Calculated properties

HSE run on HfO2 (Pca21), Si on Hf's site next to interstitial H finished: ε(+/-) − E_v = 3.67 eV, E_c − ε(+/-) = 2.41 eV
r2SCAN+rVV10 with HSE06 band edges run on rhombohedral germanium monotelluride, H_i finished: ε(+/-) − E_v = 0.39 eV, E_c − ε(+/-) = 0.33 eV